{"formula": "Sn₂Ra", "sg": "P-3m1, no. 164", "xc": "r²SCAN", "cell volume V (12 atoms) [Å³]": 497.4}
{"formula": "Sr₂NBr", "sg": "R-3m, no. 166", "xc": "PET-OMAD-S (machine-learned potential)", "volume of the unit cell (hexagonal axes) [Å³]": 284.9, "number of atoms in the cell": 12, "volume per atom [Å³]": 23.74}
{"formula": "LiKRbP", "sg": "P6₃mc, no. 186", "xc": "rVV10", "remark": "doubtful: it relaxed to a cell whose proportions differ from the given one's by over 8%", "cell volume V (8 atoms) [Å³]": 242.2}
{"formula": "lacunar spinel V₄GaS₈", "sg": "F-43m, no. 216", "xc": "r²SCAN", "cell volume [Å³]": 913.6, "number of formula units Z": 4}
{"formula": "HfSeCl2", "sg": "Immm", "xc": "r2SCAN+D4", "unit cell volume (Z = 2) [Å³]": 212.2}
{"formula": "PtIrW₂", "sg": "Cmmm, no. 65", "xc": "OFR2", "unit cell volume (Z = 2) [Å³]": 119.6, "volume per atom [Å³]": 14.95}
{"formula": "Hg₂Cd₃MgSe₂Te₄", "sg": "P1, no. 1", "xc": "r2SCAN+D3(BJ)", "volume of the conventional unit cell (Z = 1) [Å³]": 385.8}
{"formula": "LuAg2", "sg": "I4/mmm", "xc": "BEEF-vdW", "conventional cell volume [Å³]": 127.9, "number of atoms in the cell": 6}
{"formula": "α-Al2O3", "sg": "R-3c", "xc": "rev-vdW-DF2", "cell volume (hexagonal axes) [Å³]": 259.8, "number of atoms in the cell": 30}
{"formula": "Cs3BiCl6", "sg": "P21/c", "xc": "r2SCAN+rVV10", "unit-cell volume (20 atoms) [Å³]": 757.2}
{"formula": "SnSi₄CGe₄", "sg": "Imm2, no. 44", "xc": "MACE-MPA-0 (machine-learned potential)", "unit cell volume [Å³]": 408.0, "number of formula units Z": 2}
{"formula": "MgCa₅Sr₂", "sg": "I4/mmm, no. 139", "xc": "r²SCAN", "unit-cell volume [Å³]": 689.0, "number of formula units Z": 2}